Simulation summary

## Zr2As (zirconium arsenide) (P-62m, #189)
r2SCAN results
formation energy: -1.02 eV/atom

## A15 Ta3Sn
r2SCAN results
highest mode slope: 1.0 cm-1/GPa
highest mode Gruneisen parameter: 0.94
least Gruneisen parameter of modes from 50 cm-1: 0.56
bulk modulus: 191 GPa